{"formula": "Sr2La2MgTi3O12", "sg": "P1", "case": "holes", "xc": "HSE06+SOC", "largest ratio of power factor to scattering time at 300 K [×10¹⁰ W/(m K² s)]": 8.7, "largest ratio of power factor to scattering time at 600 K [×10¹⁰ W/(m K² s)]": 24, "largest ratio of power factor to scattering time at 900 K [×10¹⁰ W/(m K² s)]": 31}
{"formula": "calcium zirconium vanadium oxide (CaZrV2O8)", "sg": "I-4m2", "case": "hole carriers", "xc": "HSE06+SOC", "largest ratio of power factor to scattering time at 300 K [×10¹⁰ W/(m K² s)]": 12, "largest ratio of power factor to scattering time at 600 K [×10¹⁰ W/(m K² s)]": 30, "largest ratio of power factor to scattering time at 900 K [×10¹⁰ W/(m K² s)]": 42}
{"formula": "YCuOSe", "sg": "P4/nmm", "case": "holes", "xc": "r²SCAN+SOC", "largest ratio of power factor to scattering time at 300 K [×10¹⁰ W/(m K² s)]": 12, "largest ratio of power factor to scattering time at 600 K [×10¹⁰ W/(m K² s)]": 28, "largest ratio of power factor to scattering time at 900 K [×10¹⁰ W/(m K² s)]": 41}
{"formula": "Cu2CdGeSe2S2", "sg": "C2", "case": "electron transport", "xc": "r²SCAN+SOC", "remark": "The undoped crystal's own electrons and holes change the coefficient by 10 μV/K or more up to 10¹⁸ per cm³ at 600 K and up to 10¹⁹ at 900 K, and the second set's often at heavier doping and lower temperature too. Those values hang on the gap, and on giving electrons and holes the same relaxation time. r2SCAN usually makes a gap too narrow. HSE06 gives these bands a gap of 1.18 eV", "peak thermoelectric power factor per relaxation time at 300 K for a thermopower magnitude of 100 μV/K or more [×10¹⁰ W/(m K² s)]": 1.1, "peak thermoelectric power factor per relaxation time at 600 K for a thermopower magnitude of 100 μV/K or more [×10¹⁰ W/(m K² s)]": 3.2, "peak thermoelectric power factor per relaxation time at 900 K for a thermopower magnitude of 100 μV/K or more [×10¹⁰ W/(m K² s)]": 15}
{"formula": "CdSnGeAsP", "sg": "P1", "case": "hole carriers", "xc": "r²SCAN+SOC", "remark": "The undoped crystal's own electrons and holes change the coefficient by 10 μV/K or more up to 10²⁰ per cm³ at 300 K, up to 10²⁰ at 600 K and up to 10²⁰ at 900 K, and the second set's often at heavier doping and lower temperature too. Those values, of which some even have their sign reversed, hang on the overlap, and on giving electrons and holes the same relaxation time. r2SCAN can close a real gap. HSE06 gives these bands a gap of 0.04 eV", "peak thermoelectric power factor per relaxation time at 900 K for a thermopower magnitude of 100 μV/K or more [×10¹⁰ W/(m K² s)]": 39}
{"formula": "MgSb2O6", "sg": "P42/mnm", "case": "hole carriers", "xc": "r²SCAN+SOC", "largest ratio of power factor to scattering time at 300 K [×10¹⁰ W/(m K² s)]": 5.0, "largest ratio of power factor to scattering time at 600 K [×10¹⁰ W/(m K² s)]": 12, "largest ratio of power factor to scattering time at 900 K [×10¹⁰ W/(m K² s)]": 21}
{"formula": "barium phosphide (Ba5P4)", "sg": "Cmce", "case": "electron transport", "xc": "r²SCAN+SOC", "remark": "The undoped crystal's own electrons and holes change the coefficient by 10 μV/K or more up to 10¹⁸ per cm³ at 900 K, and the second set's often at heavier doping and lower temperature too. Those values hang on the gap, and on giving electrons and holes the same relaxation time. r2SCAN usually makes a gap too narrow. HSE06 gives these bands a gap of 1.52 eV", "largest ratio of power factor to scattering time at 300 K [×10¹⁰ W/(m K² s)]": 21, "largest ratio of power factor to scattering time at 600 K [×10¹⁰ W/(m K² s)]": 25, "largest ratio of power factor to scattering time at 900 K [×10¹⁰ W/(m K² s)]": 26}
{"formula": "B1 SrS", "case": "electron transport", "xc": "HSE06+SOC", "largest ratio of power factor to scattering time at 300 K [×10¹⁰ W/(m K² s)]": 10, "largest ratio of power factor to scattering time at 600 K [×10¹⁰ W/(m K² s)]": 29, "largest ratio of power factor to scattering time at 900 K [×10¹⁰ W/(m K² s)]": 51}
{"formula": "spinel-type HgAl2Se4", "case": "electron transport", "xc": "r²SCAN+SOC", "largest ratio of power factor to scattering time at 300 K [×10¹⁰ W/(m K² s)]": 1.1, "largest ratio of power factor to scattering time at 600 K [×10¹⁰ W/(m K² s)]": 4.1, "largest ratio of power factor to scattering time at 900 K [×10¹⁰ W/(m K² s)]": 8.7}
{"formula": "calcium zirconium oxide (CaZrO3)", "sg": "Cmcm", "case": "electron transport", "xc": "r²SCAN+SOC", "largest ratio of power factor to scattering time at 300 K [×10¹⁰ W/(m K² s)]": 4.7, "largest ratio of power factor to scattering time at 600 K [×10¹⁰ W/(m K² s)]": 18, "largest ratio of power factor to scattering time at 900 K [×10¹⁰ W/(m K² s)]": 35}
{"formula": "SrSi2O5", "sg": "Cmce", "case": "hole carriers", "xc": "r²SCAN+SOC", "largest ratio of power factor to scattering time at 300 K [×10¹⁰ W/(m K² s)]": 11, "largest ratio of power factor to scattering time at 600 K [×10¹⁰ W/(m K² s)]": 18, "largest ratio of power factor to scattering time at 900 K [×10¹⁰ W/(m K² s)]": 27}
{"formula": "zinc-blende BP", "case": "hole carriers", "xc": "HSE06+SOC", "largest ratio of power factor to scattering time at 300 K [×10¹⁰ W/(m K² s)]": 14, "largest ratio of power factor to scattering time at 600 K [×10¹⁰ W/(m K² s)]": 41, "largest ratio of power factor to scattering time at 900 K [×10¹⁰ W/(m K² s)]": 73}
{"formula": "BaSr2As2", "sg": "P-3m1", "case": "electrons", "xc": "r²SCAN+SOC", "largest ratio of power factor to scattering time at 300 K [×10¹⁰ W/(m K² s)]": 11, "largest ratio of power factor to scattering time at 600 K [×10¹⁰ W/(m K² s)]": 30, "largest ratio of power factor to scattering time at 900 K [×10¹⁰ W/(m K² s)]": 45}
{"formula": "tin selenide (SnSe2)", "sg": "Fd-3m", "case": "hole carriers", "xc": "HSE06+SOC", "largest ratio of power factor to scattering time at 300 K [×10¹⁰ W/(m K² s)]": 65, "largest ratio of power factor to scattering time at 600 K [×10¹⁰ W/(m K² s)]": 92, "largest ratio of power factor to scattering time at 900 K [×10¹⁰ W/(m K² s)]": 110}
{"formula": "Cu2ZnSnSe3S", "sg": "Cm", "case": "hole carriers", "xc": "r²SCAN+SOC", "remark": "The undoped crystal's own electrons and holes change the coefficient by 10 μV/K or more up to 10¹⁹ per cm³ at 300 K, up to 10²⁰ at 600 K and up to 10²⁰ at 900 K, and the second set's often at heavier doping and lower temperature too. Those values, of which some even have their sign reversed, hang on the gap, and on giving electrons and holes the same relaxation time. r2SCAN usually makes a gap too narrow. HSE06 gives these bands a gap of 0.68 eV", "largest ratio of power factor to scattering time at 300 K [×10¹⁰ W/(m K² s)]": 14, "largest ratio of power factor to scattering time at 600 K [×10¹⁰ W/(m K² s)]": 43, "largest ratio of power factor to scattering time at 900 K [×10¹⁰ W/(m K² s)]": 70}
{"formula": "Cu2HgSiTeS3", "sg": "Cm", "case": "electron transport", "xc": "r²SCAN+SOC", "remark": "The undoped crystal's own electrons and holes change the coefficient by 10 μV/K or more up to 10¹⁸ per cm³ at 600 K and up to 10¹⁹ at 900 K, and the second set's often at heavier doping and lower temperature too. Those values hang on the gap, and on giving electrons and holes the same relaxation time. r2SCAN usually makes a gap too narrow. HSE06 gives these bands a gap of 1.21 eV", "peak thermoelectric power factor per relaxation time at 600 K for a thermopower magnitude of 100 μV/K or more [×10¹⁰ W/(m K² s)]": 11, "peak thermoelectric power factor per relaxation time at 900 K for a thermopower magnitude of 100 μV/K or more [×10¹⁰ W/(m K² s)]": 25}